DFT results

praseodymium rhodium carbide PrRh3C (Pm-3m); r2SCAN; high-energy cut-off of the phonon spectrum 69 meV